Simulation summary

Sr5Ga3 in I4/mcm
functional: r2SCAN
cell volume (32 atoms): 1133 Å³

AlSc3N4 in Pmmm
functional: r2SCAN
unit cell volume: 172.0 Å³
number of formula units Z: 2

Ca2Li2SbAs in Pmm2
functional: PET-MAD-S 1.6 (machine-learned potential)
unit cell volume: 140.8 Å³
number of formula units Z: 1

CuInSi in I4mm
functional: rev-vdW-DF2
volume of the conventional unit cell: 104.6 Å³
number of atoms in the cell: 6

InGaB2P4 in P1
functional: PBEsol
volume of the unit cell: 396.0 Å³
number of atoms in the cell: 24

ZnAgLi2Ba in I4mm
functional: r2SCAN+D3(BJ)+SOC
unit cell volume: 243.0 Å³
number of atoms in the cell: 10
volume per atom: 24.30 Å³

Al2SiSe in I-42d
functional: r2SCANh
volume of the unit cell (Z = 4): 373.1 Å³

LaCaH5 in P4/mmm
functional: PBEsol
unit cell volume (7 atoms): 79.10 Å³

InZnGeAs3 in Cm
functional: r2SCAN
cell volume V (Z = 2): 293.7 Å³
volume per atom: 24.47 Å³

Mg2SeBr2 in P-3m1
functional: rev-vdW-DF2
conventional cell volume: 121.1 Å³
number of formula units Z: 1
volume per atom: 24.21 Å³

manganese diboride (MnB2) in P63/mmc
functional: SevenNet-l3i5 (machine-learned potential)
conventional cell volume: 91.09 Å³
number of atoms in the cell: 12
volume per atom: 7.591 Å³

Si2Al3 in Immm
functional: SevenNet-0 (machine-learned potential)
remark: doubtful: it relaxed to a cell whose proportions differ from the given one's by over 8%
volume of the conventional unit cell: 158.3 Å³
number of atoms in the cell: 10

fcc platinum
functional: LAK
unit-cell volume (4 atoms): 64.25 Å³

La3Yb in Pm-3m
functional: r2SCAN
cell volume (4 atoms): 145.6 Å³

NbScBa2O6 in Amm2
functional: PBE
unit-cell volume: 292.5 Å³
number of formula units Z: 2

InNb6Ti in Amm2
functional: PBEsol
volume of the unit cell: 284.0 Å³
number of formula units Z: 2
volume per atom: 17.75 Å³

Nb3Te4Se2 in C2/m
functional: r2SCAN+rVV10
volume of the conventional unit cell: 452.9 Å³
number of formula units Z: 2
volume per atom: 25.16 Å³

Ba2GeSe4 in P21/m
functional: PET-OMat-S (machine-learned potential)
volume of the conventional unit cell (14 atoms): 456.5 Å³
volume per atom: 32.61 Å³

GaNiGe2O6 in R3
functional: r2SCAN
volume of the unit cell (hexagonal axes, 30 atoms): 303.3 Å³
volume per atom: 10.11 Å³

rock-salt CsCl in Fm-3m
functional: PBEsol
unit-cell volume: 328.6 Å³
number of formula units Z: 4

Ru5NiNb4Ti2 in I4/mmm
functional: BEEF-vdW
cell volume (Z = 2): 368.9 Å³

GaYN2 in P4/mmm
functional: PET-MAD-S 1.6 (machine-learned potential)
unit cell volume (4 atoms): 50.20 Å³

zinc-blende gallium phosphide in F-43m
functional: rSCAN
volume of the unit cell (Z = 4): 164.4 Å³

Bi8Pb4TlNi4 in Pm
functional: r2SCAN
volume of the unit cell (17 atoms): 488.2 Å³

Pd2Li9 in C2/m
functional: r2SCAN
cell volume: 347.2 Å³
number of formula units Z: 2

ZrSSe in P63mc
functional: LDA
unit-cell volume (Z = 2): 137.0 Å³

full-Heusler Mn2TiSi
functional: r2SCAN
remark: doubtful
cell volume (16 atoms): 190.5 Å³

Mn2Ge in Fmmm
functional: PBEsol
unit cell volume: 304.3 Å³
number of atoms in the cell: 24

LiLa in Pm-3m
functional: r2SCAN+rVV10
unit cell volume (Z = 1): 59.52 Å³
volume per atom: 29.76 Å³

Rb3FrBr4 in Cmmm
functional: PBEsol+D4+SOC
unit-cell volume: 661.2 Å³
number of atoms in the cell: 16
volume per atom: 41.32 Å³

SnAu2S3 in Cc
functional: PET-OMat-S (machine-learned potential)
conventional cell volume: 793.1 Å³
number of formula units Z: 4
volume per atom: 33.05 Å³

D019 GaFe3
functional: PBEsol
unit cell volume (Z = 2): 92.37 Å³